Calculated properties

Crystal  Symmetry  Theory  Remark  Result
Sc₃RuGa₂Zn₃  P-62m  r²SCAN+SOC  -  unit cell volume 155.5 Å³; number of formula units Z 1
LaTlSTe  R3m  PBEsol  -  unit cell volume (hexagonal axes, Z = 3) 383.1 Å³
LiF  -  r²SCANh  -  unit cell volume 62.88 Å³; number of atoms in the cell 8
Sr2CoSbO6  I4/m  PBEsol  not the ground state  unit cell volume (20 atoms) 242.9 Å³
CuAgAl  I4mm  r2SCAN  -  unit cell volume (Z = 2) 85.86 Å³; volume per atom 14.31 Å³
NiSn  P6₃/mmc  PET-MAD-S 1.6 (machine-learned potential)  -  volume of the conventional unit cell 67.84 Å³; number of formula units Z 2
Tl₆VI₈  Fm-3m  r²SCAN+U+rVV10  -  unit cell volume (60 atoms) 2606 Å³
MgZn₃O₄  R3m  PET-OMAD-S (machine-learned potential)  -  conventional cell volume (hexagonal axes) 283.9 Å³; number of formula units Z 3
B20 CrGe  P213  HSE06  doubtful  unit cell volume 128.9 Å³; number of formula units Z 4
C₈H₂₂N₂O₇  P2₁  r²SCAN+rVV10  -  unit cell volume (78 atoms) 613.1 Å³
dolomite-type SrMgC₂O₆  -  r2SCAN  -  cell volume V (hexagonal axes, Z = 3) 343.8 Å³
Ba₂Ru₂O₇  Fd-3m  PBEsol  -  volume of the conventional unit cell 1192 Å³; number of formula units Z 8